- K3Br2ClF6 (space group No. 12): HISS energy of mixing ΔE_mix (reference states: KClF2 and KBrF2, both in space group R-3m) 0.774 meV atom⁻¹